1. Ge<sub>2</sub>OF<sub>2</sub> (C2/m, #12): rev-vdW-DF2 unit cell volume (Z = 4) 324.7 Å³